Simulation summary

| compound | space group | case | method | net magnetization [μB/atom] |
|---|---|---|---|---|
| GeV2O6 | C2/m | - | r²SCAN+U | 0.0 |
| cubic pyrochlore Ca2Ta2O7 | - | - | HSE | 0.0 |
| Rb3CaCe2S6 | C2/m | - | r²SCAN+rVV10 | 0.0 |
| Mg2NiP2 | Pnma | - | r²SCAN+rVV10 | 0.0 |
| Ce2PuN2Se2 | C2/m | - | r²SCAN | 0.9 |
| orthorhombic CrI2 | - | - | r²SCAN+rVV10 | 0.0 |
| CuMg5O6 | C2/m | - | r²SCAN+U+rVV10 | 0.0 |
| MnAlSn | P4/nmm | spins parallel | LDA | 0.5 |
| HfTiFe2Rh2Al2 | P-4m2 | - | r²SCAN | 0.0 |
| NbMn2Te6 | C2/m | - | HSE | 0.5 |
| Sr4CuO5 | I-4 | - | r²SCAN | 0.0 |
| RhCo5 | P4/mmm | - | AM05 | 1.5 |
| YCrTeO6 | P-31c | - | r²SCAN+U | 0.0 |
| BaCrF6 | Fm-3m | - | HSE12s | 0.2 |
| V2ReN3 | P-6m2 | - | r²SCAN | 0.0 |
| LiNbO3-type MnTiO3 | - | - | r²SCAN+U | 0.0 |